Simulation summary

tetragonal NbIr (space group P4/mmm), (110)-plane biaxial strain: +0.8%
functional: r2SCAN
strain normal to the (110) plane: -1.052 %

tetragonal Ti2Zr2O (space group P4/mmm), (110)-plane biaxial strain: -1.6%
functional: r2SCAN
strain normal to the (110) plane: 1.402 %

tetragonal VTl2F4 (space group I4/mmm), (110)-plane biaxial strain: -2%
functional: r2SCAN
strain normal to the (110) plane: 2.272 %

Mn2Mo3Pt2Ni3 (space group P4/mmm), -2% biaxial strain in the (110) plane
functional: PBEsol
strain normal to the (110) plane: 2.288 %